formula; symmetry; case; functional; remark; result
YBrF2; No. 166; -; r2SCAN+rVV10; -; "electron DOS effective mass 1.9 m_0; CB effective density of states at 300 K 6.4e+19 cm^-3; ΔE to next CB 0.13 eV; hole effective mass mp* 2.2 m_0; mdh* 5.0 m_0; NV (300 K) 2.8e+20 cm^-3"
(001)-oriented Nb5Ru6Pd surface; No. 71; t_film = 19.1 Å; DFT (LDA); -; work function Φ 4.52 eV
Ruddlesden-Popper Sr2HfO4; -; nitrogen replacing oxygen, Wyckoff position 4c at (0, 0.5, 0), growth conditions giving the defect its lowest formation energy; r2SCAN with HSE06 band edges; "further charges may be stable; The perfect crystal gains by a distortion that a defect or a carrier set off in another calculation, so it is probably unstable at 0 K, and these numbers are for the undistorted form"; "formation energy in the +3 charge state with the Fermi level at the valence band maximum -2.65 eV; formation energy in the +2 charge state with the Fermi level at the valence band maximum -1.62 eV; formation energy in the -1 charge state with the Fermi level at the valence band maximum 3.57 eV"
TaMo7; P4/mmm; -; EAM (force field); without LO-TO splitting; top zone-centre optical mode 278 cm^-1
CaGa2Te4; Cccm; -; r2SCAN+rVV10; -; "ΔE_hull 22 meV atom⁻¹; cohesion energy 3.42 eV atom⁻¹; theoretical density 5.26 g/cm3; formation energy per atom including spin-orbit coupling -0.795 eV atom⁻¹"
Zr2Ni2Sn; Cmmm; -; DFT-r2SCAN; -; average interband ε₂ between 800 and 2500 nm 29
Sc2Zn3Ga; No. 69; -; DFT-r2SCAN; -; "main component Vzz of the EFG tensor at Ga 6.96 ×10²¹ V/m²; asymmetry parameter of the electric field gradient at Ga 0.03; Ga quadrupolar coupling magnitude 28.8 MHz; highest NQR transition frequency for Ga 14.4 MHz"
Cs3Bi2V3O12; No. 9; -; DFT-r2SCAN; -; bulk modulus K 36 GPa
orthorhombic NaTaO3; Pnma; -; DFT-r2SCAN; -; "electron DOS effective mass 1.3 m_0; CB effective density of states at 300 K 3.6e+19 cm^-3; ΔE to next CB 0.00 eV; hole effective mass mp* 4.6 m_0; mdh* 11 m_0; NV (300 K) 8.9e+20 cm^-3"
MgLi4P2; No. 136; -; DFT-r2SCAN; -; directional harmonic mean hole mass ⟨1/mh*⟩⁻¹ 0.820 m_0
Y6Mg23Si; No. 225; -; DFT-r2SCAN; -; "Y–Si nearest-neighbor distance 2.85 Å; smallest magnesium–magnesium separation d_min 2.92 Å"
GeIrSe4; No. 12; -; r2SCAN+rVV10; -; "elastic stiffness C11 50.0 GPa; elastic stiffness C12 24.5 GPa; elastic stiffness C13 23.3 GPa; elastic stiffness C22 109 GPa; elastic stiffness C23 56.3 GPa; elastic stiffness C33 145 GPa"